{"formula": "Pd5LaCaGe2", "sg": "P4/mmm", "xc": "r2SCAN", "dip position in the reflection spectrum [nm]": 690, "dip reflectance [%]": 50}
{"formula": "MoCrSr4O8", "sg": "C2/m", "xc": "r2SCAN+U", "elastic modulus c11 [GPa]": 239, "elastic modulus c12 [GPa]": 77.4, "elastic modulus c13 [GPa]": 102, "elastic modulus c22 [GPa]": 251, "elastic modulus c23 [GPa]": 77.2, "elastic modulus c33 [GPa]": 239}
{"formula": "Cu6HfSc5", "sg": "Cmmm", "xc": "r2SCAN", "unscreened Drude ħω_p [eV]": 4.27, "minimum unscreened plasma energy over polarizations [eV]": 3.80, "lowest-energy plasmon [eV]": 13.20, "Q_LSP (−ε′/ε″) at 633 nm": 0.28, "solar absorptance at zero transmittance [%]": 42, "visible transmittance T_vis at a film thickness of 10 nm [%]": 49}
{"formula": "vertical Mo0.75W0.25Te2/HfS2 heterostructure of monolayers", "xc": "r2SCAN+rVV10", "remark": "unreliable, as it has next to no gap", "binding energy per unit area [meV/Å^2]": 15.71, "interlayer spacing [Å]": 3.605, "interface dipole Δ [eV]": -0.158}